DFT results

r²SCAN+D4 predicts that the platinum telluride Pt3Te2 (C2/m) has a cell volume V of 219.5 Å³ and a number of formula units Z of 2. MACE-MPA-0 (machine-learned potential) predicts that LaCrN2 (P3121) has a unit cell volume (12 atoms) of 172.7 Å³ and a volume per atom of 14.39 Å³. HSE06 predicts that MgSb2O6 (magnesium antimonate) (P-31m) has a cell volume V (Z = 1) of 105.1 Å³ and a volume per atom of 11.68 Å³. r²SCAN+rVV10 gives the niobium molybdenum sulfide NbMoS4 (Cmm2) a unit cell volume of 227.8 Å³ and a number of atoms in the cell of 12. r2SCAN predicts that the gadolinium copper oxide GdCu2O4 (I41/a) has a volume of the unit cell (28 atoms) of 311.0 Å³. PBE gives GeNi2Si (P4/mmm) a unit cell volume of 50.79 Å³, a number of formula units Z of 1 and a volume per atom of 12.70 Å³. r2SCAN gives the gallium tin germanide Ga4Sn3Ge (I-42m) a cell volume of 351.5 Å³ and a number of formula units Z of 2. PET-OMat-S (machine-learned potential) predicts that Ag2BaS2SeSr (Cm) has a unit cell volume of 386.5 Å³, a number of formula units Z of 2 and a volume per atom of 27.61 Å³. r²SCAN+rVV10 gives MoS (molybdenum monosulfide) (Pm) a unit cell volume of 1301 Å³ and a number of formula units Z of 38. HSE06 predicts that MoO4Si (C2/m) has a unit cell volume (24 atoms) of 221.3 Å³ and a volume per atom of 9.220 Å³. PBEsol predicts that the rubidium lithium antimonide Rb2LiSb (Cmcm) has a unit cell volume of 610.3 Å³ and a number of formula units Z of 4. r2SCAN predicts that intermetallic CaCdSn (P63/mmc) has a volume of the unit cell (6 atoms) of 163.0 Å³. r²SCAN+rVV10 gives the indium aluminum phosphide In7AlP8 (F-43m) a volume of the unit cell of 1585 Å³ and a number of formula units Z of 4. r2SCAN predicts that tetragonal iron hemiboride (I4/mcm) has a volume of the conventional unit cell (12 atoms) of 109.7 Å³ and a volume per atom of 9.140 Å³. r2SCAN gives the tantalum niobium carbide TaNb2C2 (R-3m) a unit cell volume (hexagonal axes, 15 atoms) of 193.4 Å³. r2SCAN predicts that NaBiHgF6 (P3) has a unit cell volume (Z = 1) of 117.3 Å³ and a volume per atom of 13.03 Å³. PBEsol predicts that Ta2OsIr2NiZn2 (C2) has a unit cell volume of 686.5 Å³, a number of atoms in the cell of 48 and a volume per atom of 14.30 Å³. r2SCAN gives the scandium titanium nitride ScTiN2 (R-3m) a conventional cell volume (hexagonal axes, Z = 3) of 123.6 Å³. PBEsol predicts that intermetallic Mg7Tl (P-6m2) has a unit cell volume of 180.5 Å³, a number of formula units Z of 1 and a volume per atom of 22.56 Å³. PET-MAD-S 1.6 (machine-learned potential) gives the calcium magnesium nitride Ca3MgN (Pm-3m) a volume of the unit cell of 124.6 Å³ and a number of atoms in the cell of 5. r²SCAN+D4 gives skutterudite LaRu4Sb12 a unit cell volume (34 atoms) of 805.5 Å³. PBE gives intermetallic BaCaAl7Ga (P2) a cell volume of 225.7 Å³, a number of atoms in the cell of 10 and a volume per atom of 22.57 Å³. revPBE+D3 predicts that C15 TaCo2 (Fd-3m) has a unit cell volume (24 atoms) of 293.0 Å³ and a volume per atom of 12.21 Å³. r²SCAN+rVV10 gives MgHg7Cd24Se32 (P-43m) a cell volume (64 atoms) of 1821 Å³.